Calculated properties

Calculations on La3ZrAs4 (Cmmm) with r²SCAN+rVV10 yield a reflectivity for light of wavelength 450 nm of 36 %, a reflectivity for light of wavelength 550 nm of 38 %, a reflectivity for light of wavelength 633 nm of 38 % and a reflectivity for light of wavelength 650 nm of 37 %.